Crystal & Space group & Case & Functional & Result \\
\hline
tetragonal AgBiF4 (silver bismuth fluoride) & P4/mmm & - & DFT-LDA & elastic tensor component C33 121.8 GPa; elastic tensor component C44 19.01 GPa; Poisson's ratio (Hill) 0.370; polycrystalline longitudinal elastic wave velocity vl 4.158 km s⁻¹; aggregate shear-wave velocity VS 1.886 km s⁻¹; Debye temperature ΘD from the average sound velocity 261.2 K \\
tetragonal Si2BAs & I-42d & at 300 K & r²SCAN & median mean free path of heat-carrying phonons 420 nm; median group velocity vg of the heat carriers 4.2 km s⁻¹; median phonon lifetime (heat-carrying modes) 82 ps \\
tetragonal Nb5Se2 (niobium selenide) & I4/mmm & - & r2SCAN+rVV10 & exfoliation energy per unit area 33.87 meV Å⁻² \\
monoclinic Sr2CrNpS6 (strontium chromium neptunium sulfide) & P21/c & - & r²SCAN & site-resolved magnetic moment (Cr) 2.68 Bohr magnetons; site-resolved magnetic moment (Np) 2.40 Bohr magnetons \\
monoclinic Y4CSeS2 & P2/m & - & HSE & formation energy -1.8 eV/atom \\
orthorhombic intermetallic LaMgPt & Pnma & - & r²SCAN & average QTAIM atomic volume of La 23.2 Å^3; average QTAIM atomic volume of Mg 7.7 Å^3; average QTAIM atomic volume of Pt 39.3 Å^3 \\
tetragonal intermetallic ZrRhAu2 & P4/nmm & - & r²SCAN & volume per atom 17 Å³/atom \\
Ag3Sc2GeSe6 & C2/m & - & r²SCAN & nearest-neighbour bond length d(Ge–Se) 2.70 angstrom; nearest-neighbour bond length d(Sc–Se) 2.72 angstrom; nearest-neighbour bond length d(Ag–Se) 2.80 angstrom \\